{"compound": "YNi2Al3", "space_group": "P6/mmm", "method": "r2SCAN", "Vzz at the Y nucleus [×10²¹ V/m²]": 5.48, "(Vxx − Vyy)/Vzz at the Y site": 0.00, "Vzz at the Ni nucleus [×10²¹ V/m²]": 0.63, "(Vxx − Vyy)/Vzz at the Ni site": 0.00, "absolute value of the nuclear quadrupole coupling constant of nickel [MHz]": 2.46, "max. NQR freq. (Ni) [MHz]": 1.23}
{"compound": "monoclinic Na2H2Se", "space_group": "C2/c", "method": "r2SCAN", "Vzz at the Na nucleus [×10²¹ V/m²]": 0.128, "(Vxx − Vyy)/Vzz at the Na site": 0.31, "absolute value of the nuclear quadrupole coupling constant of sodium [MHz]": 0.322, "max. NQR freq. (Na) [MHz]": 0.164, "Vzz at the H nucleus [×10²¹ V/m²]": 3.02, "(Vxx − Vyy)/Vzz at the H site": 0.00}
{"compound": "monoclinic intermetallic Co8Rh2Pt", "space_group": "C2/m", "method": "r2SCAN", "Vzz at the Rh nucleus [×10²¹ V/m²]": 1.76, "(Vxx − Vyy)/Vzz at the Rh site": 0.83}
{"compound": "tetragonal intermetallic RuPd2In3", "space_group": "P4/mmm", "method": "r2SCAN", "Vzz at the Ru nucleus [×10²¹ V/m²]": 2.73, "(Vxx − Vyy)/Vzz at the Ru site": 0.00, "absolute value of the nuclear quadrupole coupling constant of ruthenium [MHz]": 30.4, "max. NQR freq. (Ru) [MHz]": 9.11, "Vzz at the Pd nucleus [×10²¹ V/m²]": -1.25, "(Vxx − Vyy)/Vzz at the Pd site": 0.00}
{"compound": "Fr2WF6", "space_group": "I4/mmm", "method": "r²SCAN+U", "Vzz at the Fr nucleus [×10²¹ V/m²]": 2.71, "(Vxx − Vyy)/Vzz at the Fr site": 0.01, "Vzz at the W nucleus [×10²¹ V/m²]": -26.7, "(Vxx − Vyy)/Vzz at the W site": 0.00}
{"compound": "tetragonal intermetallic Mn5Ga2Al", "space_group": "I4/mmm", "method": "r2SCAN", "Vzz at the Ga nucleus [×10²¹ V/m²]": -2.94, "(Vxx − Vyy)/Vzz at the Ga site": 0.00, "absolute value of the nuclear quadrupole coupling constant of gallium [MHz]": 12.1, "max. NQR freq. (Ga) [MHz]": 6.07, "Vzz at the Al nucleus [×10²¹ V/m²]": -0.77, "(Vxx − Vyy)/Vzz at the Al site": 0.00}
{"compound": "tetragonal intermetallic WPt12Ga3", "space_group": "P4/mmm", "method": "r2SCAN", "Vzz at the W nucleus [×10²¹ V/m²]": 4.13, "(Vxx − Vyy)/Vzz at the W site": 0.00}
{"compound": "orthorhombic zirconium silicide (Zr2Si)", "space_group": "Pnma", "method": "r2SCAN", "Vzz at the Si nucleus [×10²¹ V/m²]": -1.88, "(Vxx − Vyy)/Vzz at the Si site": 0.47}
{"compound": "orthorhombic calcium iron indium oxide (CaFeInO4)", "space_group": "Cmcm", "method": "r²SCAN+U", "Vzz at the In nucleus [×10²¹ V/m²]": 13.0, "(Vxx − Vyy)/Vzz at the In site": 0.61, "absolute value of the nuclear quadrupole coupling constant of indium [MHz]": 243, "max. NQR freq. (In) [MHz]": 39.3}
{"compound": "monoclinic CeTe2Br2", "space_group": "C2/m", "method": "r²SCAN+rVV10", "Vzz at the Br nucleus [×10²¹ V/m²]": 7.56, "(Vxx − Vyy)/Vzz at the Br site": 0.93, "absolute value of the nuclear quadrupole coupling constant of bromine [MHz]": 56.5, "max. NQR freq. (Br) [MHz]": 32.0}
{"compound": "KB5O7(OH)2", "space_group": "P21/c", "method": "r2SCAN", "Vzz at the K nucleus [×10²¹ V/m²]": -1.69, "(Vxx − Vyy)/Vzz at the K site": 0.99, "absolute value of the nuclear quadrupole coupling constant of potassium [MHz]": 2.47, "max. NQR freq. (K) [MHz]": 1.42}
{"compound": "LaRhPdGa2", "space_group": "I-4m2", "method": "r2SCAN", "Vzz at the La nucleus [×10²¹ V/m²]": -9.90, "(Vxx − Vyy)/Vzz at the La site": 0.00, "absolute value of the nuclear quadrupole coupling constant of lanthanum [MHz]": 49.3, "max. NQR freq. (La) [MHz]": 10.6, "Vzz at the Rh nucleus [×10²¹ V/m²]": -1.83, "(Vxx − Vyy)/Vzz at the Rh site": 0.00}
{"compound": "monoclinic Ca2CuP2O8", "space_group": "C2/m", "method": "r²SCAN+U", "Vzz at the Ca nucleus [×10²¹ V/m²]": -3.28, "(Vxx − Vyy)/Vzz at the Ca site": 0.52, "absolute value of the nuclear quadrupole coupling constant of calcium [MHz]": 3.24, "max. NQR freq. (Ca) [MHz]": 0.675, "Vzz at the Cu nucleus [×10²¹ V/m²]": -8.73, "(Vxx − Vyy)/Vzz at the Cu site": 0.16}
{"compound": "tetragonal intermetallic Y2ScZn2", "space_group": "P4/mbm", "method": "r2SCAN", "Vzz at the Zn nucleus [×10²¹ V/m²]": 5.93, "(Vxx − Vyy)/Vzz at the Zn site": 0.22, "absolute value of the nuclear quadrupole coupling constant of zinc [MHz]": 17.5, "max. NQR freq. (Zn) [MHz]": 5.20}
{"compound": "La2YAu2Zn2Si4", "space_group": "Immm", "method": "r2SCAN", "Vzz at the Zn nucleus [×10²¹ V/m²]": 1.51, "(Vxx − Vyy)/Vzz at the Zn site": 0.55, "absolute value of the nuclear quadrupole coupling constant of zinc [MHz]": 4.45, "max. NQR freq. (Zn) [MHz]": 1.27}
{"compound": "triclinic C10H13BrO4S", "space_group": "P-1", "method": "r²SCAN+rVV10", "Vzz at the S nucleus [×10²¹ V/m²]": -1.34, "(Vxx − Vyy)/Vzz at the S site": 0.96, "absolute value of the nuclear quadrupole coupling constant of sulfur [MHz]": 2.24, "max. NQR freq. (S) [MHz]": 1.28, "Vzz at the Br nucleus [×10²¹ V/m²]": 76.5, "(Vxx − Vyy)/Vzz at the Br site": 0.04}
{"compound": "monoclinic Tl2OHBr", "space_group": "P21/m", "method": "r²SCAN+rVV10", "Vzz at the O nucleus [×10²¹ V/m²]": 11.1, "(Vxx − Vyy)/Vzz at the O site": 0.13, "absolute value of the nuclear quadrupole coupling constant of oxygen [MHz]": 6.87, "max. NQR freq. (O) [MHz]": 2.06, "Vzz at the H nucleus [×10²¹ V/m²]": 4.23, "(Vxx − Vyy)/Vzz at the H site": 0.00}
{"compound": "monoclinic intermetallic ScZrPd3", "space_group": "C2/m", "method": "r2SCAN", "Vzz at the Sc nucleus [×10²¹ V/m²]": 1.26, "(Vxx − Vyy)/Vzz at the Sc site": 0.07, "absolute value of the nuclear quadrupole coupling constant of scandium [MHz]": 6.69, "max. NQR freq. (Sc) [MHz]": 1.43, "Vzz at the Zr nucleus [×10²¹ V/m²]": 3.22, "(Vxx − Vyy)/Vzz at the Zr site": 0.18}
{"compound": "ScPO4", "space_group": "P6422", "method": "r2SCAN", "Vzz at the O nucleus [×10²¹ V/m²]": 9.05, "(Vxx − Vyy)/Vzz at the O site": 0.01, "absolute value of the nuclear quadrupole coupling constant of oxygen [MHz]": 5.60, "max. NQR freq. (O) [MHz]": 1.68}
{"compound": "Ca2NiAu3Ga4", "space_group": "P-4m2", "method": "r2SCAN", "Vzz at the Ca nucleus [×10²¹ V/m²]": 1.00, "(Vxx − Vyy)/Vzz at the Ca site": 0.22, "absolute value of the nuclear quadrupole coupling constant of calcium [MHz]": 0.985, "max. NQR freq. (Ca) [MHz]": 0.210}
{"compound": "Ba3AgN", "space_group": "P63/mmc", "method": "r²SCAN+rVV10", "Vzz at the N nucleus [×10²¹ V/m²]": -0.84, "(Vxx − Vyy)/Vzz at the N site": 0.00, "absolute value of the nuclear quadrupole coupling constant of nitrogen [MHz]": 0.417, "max. NQR freq. (N) [MHz]": 0.312}
{"compound": "tetragonal zirconium cobalt aluminum boride (Zr2Co5AlB2)", "space_group": "P4/mbm", "method": "r2SCAN", "Vzz at the Zr nucleus [×10²¹ V/m²]": -5.68, "(Vxx − Vyy)/Vzz at the Zr site": 0.77, "absolute value of the nuclear quadrupole coupling constant of zirconium [MHz]": 24.2, "max. NQR freq. (Zr) [MHz]": 6.64, "Vzz at the Al nucleus [×10²¹ V/m²]": 1.04, "(Vxx − Vyy)/Vzz at the Al site": 0.00}
{"compound": "AlB2", "space_group": "P6/mmm", "method": "r2SCAN", "Vzz at the Al nucleus [×10²¹ V/m²]": 0.24, "(Vxx − Vyy)/Vzz at the Al site": 0.00, "absolute value of the nuclear quadrupole coupling constant of aluminum [MHz]": 0.836, "max. NQR freq. (Al) [MHz]": 0.251, "Vzz at the B nucleus [×10²¹ V/m²]": 0.97, "(Vxx − Vyy)/Vzz at the B site": 0.00}
{"compound": "monoclinic zirconium niobium selenide (Zr2NbSe4)", "space_group": "C2/m", "method": "r2SCAN", "Vzz at the Zr nucleus [×10²¹ V/m²]": -5.55, "(Vxx − Vyy)/Vzz at the Zr site": 0.13, "absolute value of the nuclear quadrupole coupling constant of zirconium [MHz]": 23.6, "max. NQR freq. (Zr) [MHz]": 7.06, "Vzz at the Nb nucleus [×10²¹ V/m²]": -3.43, "(Vxx − Vyy)/Vzz at the Nb site": 0.75}